DFT results

compound, symmetry, case, lab value, functional, remark, energy of formation [eV/atom]
LaRu2SiP, I4mm, -, -, r2SCAN, -, -1.08
orthorhombic perovskite lanthanum indate, -, -, -, r2SCAN, -, -2.80
NaZnCrCl6, P-31c, -, -, r2SCAN+U, -, -1.54
Pa2Se4I, Ima2, -, -, r2SCAN+rVV10, -, -1.44
Lu3S4, C2/m, -, -, PBEsol, -, -2.08
ordered Mg0.5Hg0.5S, Cm, -, -, PBEsol, -, -0.77
In2AlPAs2, Imm2, -, -, r2SCAN, -, -0.47
HfTaAl6, P4/mmm, -, -, r2SCAN, -, -0.40
Sr2SiAl7, P-4m2, -, -, HSE06, doubtful: it includes the strain energy of another functional's geometry, -0.21
In2ThCl6, P21/c, -, -, r2SCAN+rVV10, -, -1.84
Mg2SiO4, Cmc21, -, "Mg2SiO4 (forsterite, Pnma): formation enthalpy = -2177 kJ/mol (298.15 K)", r2SCAN, -, -2.87
BaSr4O5, C2/m, -, -, r2SCAN+D3(BJ), doubtful: it includes the strain energy of another functional's geometry, -2.99
Mg2Cd2PdPtCu6, R3m, -, -, PET-OMat-S (machine-learned potential), -, -0.24
In4NP2As, P3m1, -, -, WC, -, -0.05
HfCrB4, Pbam, -, -, r2SCAN, -, -0.69
Cu2MgSiTe4, I-42m, -, -, r2SCAN+rVV10, -, -0.32
LaFe2SiP, I4mm, -, -, SevenNet-l3i5 (machine-learned potential), -, -0.83
RuSbS, P21/c, -, -, r2SCAN+rVV10, -, -0.55
RbRhAs, P4/nmm, -, -, r2SCAN+rVV10, -, -0.58
Y4SnPSe2, P2/m, -, -, r2SCAN+rVV10, -, -1.74
MnPd2Ga, Fm-3m, -, formation enthalpy = -218 kJ/mol (L21), AM05, doubtful: it includes the strain energy of another functional's geometry, -0.43
Cr9Si7, P312, -, -, r2SCAN, -, -0.15
YCu2Ni2In, Imm2, 1/1 superlattice, -, PBEsol, -, -0.34
NaTlCu2F8, I422, -, -, r2SCAN, -, -2.12